First-principles data

r2SCAN run on intermetallic AuPb3 (Pm-3m) finished: unit-cell volume (Z = 1) = 108.6 Å³
r2SCANh run on BeMg15Si16As24P8 (P1) finished: unit-cell volume (64 atoms) = 1429 Å³
r2SCAN run on intermetallic Y3Ag2In (P4/mmm) finished: unit-cell volume = 148.5 Å³, number of formula units Z = 1
r2SCAN run on normal spinel copper(II) gallate finished: unit-cell volume = 576.2 Å³, number of atoms in the cell = 56
HSE06 run on iron digermanide (I4/mcm) (remark: doubtful) finished: unit-cell volume = 180.2 Å³, number of atoms in the cell = 12, volume per atom = 15.02 Å³
r2SCAN run on intermetallic RhPt5Pd4 (P4/mmm) finished: unit-cell volume (10 atoms) = 149.5 Å³, volume per atom = 14.95 Å³
rMS-RPBEl run on intermetallic PdNiCuGa (I-4m2) finished: unit-cell volume (Z = 2) = 101.1 Å³, volume per atom = 12.64 Å³
PBEsol run on Tl2TeO3 (C2/m) finished: unit-cell volume (Z = 4) = 502.4 Å³
PET-MAD-S 1.6 (machine-learned potential) run on wurtzite indium monoantimonide finished: unit-cell volume = 139.8 Å³, number of formula units Z = 2
r2SCAN run on PdAuCuSn2 (P3m1) finished: unit-cell volume = 94.30 Å³, number of atoms in the cell = 5
SCAN run on Au2BaSiTe4 (I222) finished: unit-cell volume (Z = 2) = 531.1 Å³
r2SCAN+rVV10 run on yttrium silver telluride (YAgTe2) (P-42_1m) finished: unit-cell volume = 234.4 Å³, number of atoms in the cell = 8
r2SCAN run on Mg8Ga (I4/mmm) finished: unit-cell volume = 387.5 Å³, number of atoms in the cell = 18, volume per atom = 21.53 Å³
r2SCAN run on intermetallic TaNbV2Ni2 (Amm2) finished: unit-cell volume = 330.7 Å³, number of formula units Z = 4
r2SCAN run on vanadium zinc carbide (VZnC) (P3m1) finished: unit-cell volume (6 atoms) = 67.68 Å³, volume per atom = 11.28 Å³
PBEsol run on intermetallic CoAg (P4/nmm) finished: unit-cell volume = 54.49 Å³, number of atoms in the cell = 4
r2SCAN run on vanadium diboride (R-3m) finished: unit-cell volume (hexagonal axes, 18 atoms) = 149.0 Å³, volume per atom = 8.280 Å³
r2SCAN run on hafnium molybdenum nitride (Hf3MoN6) (Cmc2_1) finished: unit-cell volume (40 atoms) = 485.2 Å³
r2SCAN run on intermetallic Co3Cu2Al9 (P6_3/mmc) finished: unit-cell volume (Z = 2) = 379.7 Å³
r2SCAN run on HgCd2SeTe2 (Imm2) finished: unit-cell volume (Z = 2) = 399.0 Å³
r2SCAN run on intermetallic Ta5Mo3 (P4/mmm) finished: unit-cell volume (Z = 1) = 135.8 Å³, volume per atom = 16.98 Å³
AM05 run on CdPb2SSe2 (Immm) finished: unit-cell volume = 314.6 Å³, number of formula units Z = 2
WC run on strontium hexafluorogermanate (Fm-3m) finished: unit-cell volume = 597.2 Å³, number of formula units Z = 4, volume per atom = 18.66 Å³
PBEsol run on Sr3CoC3N3 (P63/m) finished: unit-cell volume = 343.7 Å³, number of atoms in the cell = 20, volume per atom = 17.18 Å³